DFT results

With DFT-PBEsol, we obtain for HfSiC2 (P3m1) a unit-cell parameter a of 3.362 Å, a cell length c of 5.328 Å, a mass density of 7.345 g/cc, an average nearest-neighbor distance ⟨dNN⟩ of 1.948 Å, a minimum first-shell distance around C of 1.854 Å and a longest C bond length in the first coordination shell of 2.228 Å.
Calculations on an O atom occupying a N lattice site (next to 6 Sc) in ordered Sc0.75In0.25N (P4/mmm) (on 1 of 16 sublattice sites) with DFT-PBE yield a unit-cell parameter a of 3.219 Å, a cell length c of 9.190 Å, a doped-site bond distance d_avg, averaged over the 6 nearest neighbours of 2.311 Å and a per-atom volume change ΔV/V0 of -0.280 %.
Calculations on ditantalum silicide (I4/mcm) ((110) biaxial strain, ε = +3%) with DFT-PBEsol yield a unit-cell parameter a of 6.169 Å, a cell length c of 5.190 Å, a mass density of 13.13 g/cc, an average nearest-neighbor distance ⟨dNN⟩ of 2.630 Å, a minimum first-shell distance around Ta of 2.614 Å and a longest Ta bond length in the first coordination shell of 3.342 Å. In experiments on unstrained Ta2Si (Al2Cu type, tetragonal, I4/mcm), a = 6.157, c = 5.039 Å. In experiments on unstrained Ta2Si (tetragonal, I4/mcm), the density is 13.54 g/cm³ (X-ray density).
Calculations on stannite Cu2HgSiTe4 (I-42m) ((001) biaxial strain, ε = -3.6%) with DFT-PBEsol yield a unit-cell parameter a of 5.882 Å, a cell length c of 12.30 Å, a mass density of 6.759 g/cc, an average nearest-neighbor distance ⟨dNN⟩ of 2.556 Å, a minimum first-shell distance around Hg of 2.784 Å and a longest Hg bond length in the first coordination shell of 2.784 Å. Experimentally, unstrained Cu2HgSiTe4 (stannite, I-42m) has a density of 6.551 g/cm³ (300 K, X-ray). Experimentally, unstrained Cu2HgSiTe4 (tetragonal, I-42m) has a = 6.095 Å.